DFT results

compound & symmetry & theory & result \\
\hline
tetragonal Mg2Cu & P4/mmm, No. 123 & PET-OMat-S (machine-learned potential) & cell volume 60.02 Å³; number of formula units Z 1 \\
orthorhombic KIn(TeO3)2 & Pnma, No. 62 & MS2 & volume of the unit cell (Z = 4) 648.4 Å³ \\
O3-NaCoO2 & R-3m & r²SCAN+U & volume of the unit cell (hexagonal axes) 111.6 Å³; number of formula units Z 3 \\
CoP3 & Im-3 & PBEsol & volume of the conventional unit cell 445.8 Å³; number of formula units Z 8; volume per atom 13.93 Å³ \\
Pb2Si3O8 & C2/m & HSE06 & unit cell volume 355.0 Å³; number of atoms in the cell 26; volume per atom 13.65 Å³ \\
orthorhombic Sb2Te3 & Pnma, No. 62 & PBE+D3(BJ) & unit cell volume (Z = 4) 633.0 Å³; volume per atom 31.65 Å³ \\
hexagonal Ni3Rh3Cu & P63/m, No. 176 & r²SCAN & unit cell volume 172.8 Å³; number of atoms in the cell 14 \\
Y3AlN4 & R-3m & WC & unit cell volume (hexagonal axes) 309.9 Å³; number of atoms in the cell 24 \\
cubic ordered Mg2Sn0.5Ge0.5O4 & F-43m, No. 216 & PET-OMAD-S (machine-learned potential) & cell volume (56 atoms) 600.7 Å³ \\
Ag3AsO4 & P-43n & PBEsol & conventional cell volume 226.3 Å³; number of atoms in the cell 16; volume per atom 14.14 Å³ \\
tetragonal TiGeO4 & I41/amd, No. 141 & PET-OMat-S+D3(BJ) (machine-learned potential) & cell volume 254.8 Å³; number of formula units Z 4 \\
Ag2PdPt5 & Amm2 & AM05 & unit cell volume 243.6 Å³; number of formula units Z 2 \\
tetragonal ordered TiNiIrGa0.5Al0.5 & P-4m2, No. 115 & r²SCAN & cell volume V 107.6 Å³; number of atoms in the cell 8 \\
hexagonal InN & P-6m2, No. 187 & PBEsol & cell volume V (Z = 1) 26.08 Å³ \\
tetragonal HfNbC2 & P4/mmm, No. 123 & r²SCAN+rVV10 & cell volume V 46.98 Å³; number of atoms in the cell 4 \\
rhombohedral LiGdO2 & R-3m, No. 166 & PBE & cell volume V (hexagonal axes, Z = 3) 155.8 Å³; volume per atom 12.98 Å³ \\